{"formula": "Nb7B4C4", "sg": "Immm", "case": "neutral niobium vacancy defect, 4j site at (0.5, 0, 0.08), Nb-rich conditions", "xc": "r²SCAN", "formation enthalpy [eV]": 4.45}
{"formula": "Rb2PbCl6(100) covered by MoP(10-10)", "xc": "r²SCAN+rVV10", "minimum interfacial distance [angstrom]": 2.16, "interface dipole Δ [eV]": 0.36}
{"formula": "Sr12Zn6Al", "sg": "Im-3", "xc": "r²SCAN", "bulk modulus K [GPa]": 19}
{"formula": "6H-Ba4Ta2O9", "sg": "P6_3/m", "case": "hydrogen interstitial defect", "xc": "HSE06", "ε(1+/1-) − Ev [eV]": 3.57, "Ec − ε(1+/1-) [eV]": 2.02}
{"formula": "Ru3Al2Si3", "sg": "P-1", "case": "conduction electrons", "xc": "HSE06 with spin–orbit coupling", "(S²σ/τ)_max at T = 300 K [×10¹⁰ W/(m K² s)]": 13, "(S²σ/τ)_max at T = 600 K [×10¹⁰ W/(m K² s)]": 23, "(S²σ/τ)_max at T = 900 K [×10¹⁰ W/(m K² s)]": 28}
{"formula": "Ba3SrCa2W2O12", "sg": "P1", "xc": "r²SCAN", "high-frequency edge of the phonon DOS [cm-1]": 827, "centroid of the phonon DOS [cm-1]": 300, "Debye temperature from the mean phonon frequency [K]": 575, "maximum phonon gap [cm-1]": 94, "E_ZPE [meV/atom]": 55.8, "specific isochoric heat capacity cv at T = 298 K [kJ/(kg K)]": 0.356}
{"formula": "TaNi3 on a diamond(111) substrate", "xc": "r²SCAN", "interfacial energy σ [J/m2]": 3.48}
{"formula": "In2Te2Se", "sg": "Cc", "case": "temperature: 600, bands: hse06, carriers: electrons, doping: 19", "xc": "strained cells' levels (r²SCAN, without spin-orbit coupling)", "CBM deformation potential E_def [eV]": 2.3}
{"formula": "Sc3As2Se", "sg": "Immm", "xc": "r²SCAN with the coupling to phonons", "γ (r2SCAN, with SOC correction if any) [mJ/(mol K²)]": 5.19}
{"formula": "La3Pt2Au3", "sg": "Cmcm", "xc": "r²SCAN", "volume-specific absorption cross-section σ_abs/V of a small sphere in H₂O (400–700 nm) [μm²/μm³]": 17, "volume-specific absorption cross-section σ_abs/V of a small sphere in H₂O (700–1350 nm) [μm²/μm³]": 7.3}
{"formula": "BaLu2O4", "sg": "Pnma", "case": "barium 3d5/2 core state", "xc": "HSE06", "binding energy EB (E_VBM = 0) [eV]": 773.13}
{"formula": "TaCuGe2", "sg": "P4/nmm", "xc": "r²SCAN", "Bader partial charge averaged over Ta sites [e]": 1.16, "Bader partial charge averaged over Cu sites [e]": -0.08, "Bader partial charge averaged over Ge sites [e]": -0.54}
{"formula": "Cu2AlBS4", "sg": "I-4", "case": "silicon substituting for boron", "xc": "r²SCAN with HSE06 band edges", "emission linewidth at 300 K for hole capture by the -1 charge state [eV]": 0.47}
{"formula": "RbCdRhBr6", "sg": "P312", "xc": "r²SCAN+rVV10 shifted to the HSE06 gap", "direct absorption edge (α = 1 μm⁻¹) [eV]": 3.21, "computed offset of the absorption onset above the band gap [eV]": 0.05, "direct absorption edge (α = 10 μm⁻¹) [eV]": 3.31, "α at 589 nm (direct transitions only) [per μm]": 0.00, "η_max of an ideal 0.5 μm thick solar cell (direct transitions only) [%]": 2.7}
{"formula": "MnRuSn4", "sg": "I422", "xc": "r²SCAN", "remark": "metallic, and in good metals electrons carry most of the heat", "K/μ": 1.61, "longitudinal elastic wave velocity (vl) [km/s]": 4.50, "transverse speed of sound [km/s]": 2.62, "average sound velocity [km/s]": 2.91, "T_Debye [K]": 319, "minimum phonon thermal conductivity [W/m-K]": 0.73}
{"formula": "EuAl2O(BO3)2", "sg": "R32", "xc": "r²SCAN", "electron effective mass m* [mₑ]": 0.55}
{"formula": "CrN", "sg": "P6_3/mmc", "xc": "r²SCAN", "ρ [g cm⁻³]": 6.20, "formation energy ΔEcp relative to the most competing phases [meV/atom]": 22, "E_coh per atom [eV per atom]": 4.98, "experiment": "CrN (cubic, Fm-3m): density = 6.14 g/cm³ (theoretical density); CrN (rock-salt, Fm-3m): cohesive energy = 5.15 eV per atom"}
{"formula": "W3MnB4", "sg": "Pmm2", "xc": "r²SCAN", "absorptive part of the interband relative permittivity at 3 eV": 15, "absorptive part of the interband relative permittivity at 5 eV": 12}
{"formula": "TiRuNi3Al3", "sg": "Amm2", "xc": "r²SCAN+rVV10", "remark": "doubtful: it includes the strain energy of another functional's geometry", "formation enthalpy [eV per atom]": -0.68}
{"formula": "YSc3Au4", "sg": "R-3m", "xc": "r²SCAN", "modulus of rigidity [GPa]": 35.4, "Young's modulus [GPa]": 95.1, "transverse contraction ratio": 0.34, "ρ [g cm⁻³]": 10.3, "bulk modulus under hydrostatic loading [GPa]": 99.2, "universal elastic anisotropy index": 0.60}
{"formula": "In2AlGaSe6", "sg": "P1", "xc": "HSEsol", "electron effective mass m* [mₑ]": 0.17}
{"formula": "Si2CN4(100) covered by KCl(100)", "xc": "r²SCAN+rVV10", "ideal work of separation [J/m2]": 0.554, "minimum interfacial distance [angstrom]": 2.21, "interface dipole Δ [eV]": -1.93}
{"formula": "Cs2P3", "sg": "Fmmm", "case": "conduction electrons", "xc": "r²SCAN with spin–orbit coupling", "remark": "The undoped crystal's own electrons and holes change the coefficient by 10 μV/K or more up to 10¹⁸ per cm³ at 900 K, and the second set's often at heavier doping and lower temperature too. Those values hang on the gap, and on giving electrons and holes the same relaxation time. r2SCAN usually makes a gap too narrow. HSE06 gives these bands a gap of 1.37 eV", "thermopower S with 1e+18 carriers/cm³ at 900 K [μV K⁻¹]": -610, "thermopower S with 1e+19 carriers/cm³ at 900 K [μV K⁻¹]": -475, "thermopower S with 1e+20 carriers/cm³ at 900 K [μV K⁻¹]": -283, "thermopower S with 1e+21 carriers/cm³ at 900 K [μV K⁻¹]": -110}
{"formula": "Cu2Ga2Te3Se(11-1) surface", "sg": "C2", "case": "CuGaTeSe termination above CuTe, from the bulk band edges", "xc": "HSE06", "valence band maximum below the vacuum level [eV]": 5.21}
{"formula": "tetragonal BiOCl", "sg": "P4/nmm", "case": "bismuth vacancy defect", "xc": "r²SCAN+rVV10 with HSE06 band edges", "remark": "further charges may be stable", "ε(1+/3-) − Ev [eV]": 1.09, "Ec − ε(1+/3-) [eV]": 2.49}
{"formula": "Zr4AlN2(130) surface", "sg": "Cmcm", "xc": "r²SCAN", "remark": "on (130), with the saddle 0.42 eV below the gas", "kinetic barrier to dissociative adsorption of H2 gas with the r2SCAN meta-GGA [eV]": 0}
{"formula": "Mg3Ta2Al18", "sg": "Fd-3m", "case": "(110) surface, ending in TaAl3.5 (out of Mg2TaAl4) over 3 Al", "xc": "r²SCAN", "work function Φ [eV]": 4.28}
{"formula": "Sr4Sn3Si", "sg": "Pmm2", "case": "+3% uniaxial deformation along [001]", "xc": "HSE06", "average DOS within approximately ±0.2 eV of the Fermi level [states/eV per atom]": 0.291}
{"formula": "Bi2MoO6(100) covered by cubic La(100)", "xc": "r²SCAN+rVV10", "remark": "this method failed a lab check: work of separation", "ideal work of separation [J/m2]": 3.62}
{"formula": "AgHg2InTe4", "sg": "I-42m", "xc": "HSE06 with spin–orbit coupling", "300 K thermoelectric power (TEP) without doping [μV K⁻¹]": -338, "600 K thermoelectric power (TEP) without doping [μV K⁻¹]": -170, "900 K thermoelectric power (TEP) without doping [μV K⁻¹]": -119}
{"formula": "RbPbAlTe3", "sg": "Cmcm", "xc": "r²SCAN+rVV10", "occupation n_4p per Rb atom": 6.0, "band center ε_4p − E_VBM of occupied Rb states [eV]": -11.51, "occupation n_6s per Pb atom": 2.0, "band center ε_6s − E_VBM of occupied Pb states [eV]": -7.31, "occupation n_6p per Pb atom": 1.8, "occupation n_3p per Al atom": 1.8}
{"formula": "Ti3C2N", "sg": "P-3m1", "case": "+2.4% uniaxial deformation along [1-100]", "xc": "HSE06", "average DOS within approximately ±0.2 eV of the Fermi level [states/eV per atom]": 0.172, "energy relative to the unstrained structure [meV/atom]": 8.867, "uniaxial stress (tension positive) [GPa]": 12.06}